Q: What does r²SCAN give for Ba2IrO5 (Pnma)?
A: The energy separation to the next valence band of the same spin is 0.00 eV.

Q: What does MS2 give for lacunar spinel AlV4S8 (F-43m)?
A: The V spin magnetic moment ms is 1.52 μ_B.

Q: What does MGGAC give for SiC (P3m1)?
A: The electron effective mass is 0.36 m0.
Experiment gives SiC (phase not stated) an electron mass of 0.6 m_e (mean value).

Q: What does r2SCAN+rVV10 give for CsLiPbS2 (C2/m)?
A: The occupied S 3p band centre relative to the VBM is -1.56 eV.

Task: estimate the r²SCAN result for MgGeWO6 (P-31c).
Answer: formation energy from the elements -2.25 eV atom⁻¹

Task: estimate the HSE12s result for TiCu3 (Pm-3m) (remark: doubtful).
Answer: lowest zone-center optical phonon frequency (negative if imaginary) 98.77 cm-1

Task: estimate the r2SCAN+rVV10 result for NbVO5 (Pnma).
Answer: volumetric mass density 3.24 g/cc, energy above the lowest-energy combination of other phases 19 meV/atom and cohesive energy 6.41 eV atom⁻¹

Q: What does r²SCAN give for BaY2F8 (C2/m)?
A: The electron–LO-phonon coupling constant αe is 5.82, the Fröhlich electron-phonon coupling parameter for holes is 14.1 and the effective longitudinal optical phonon frequency is 47 meV.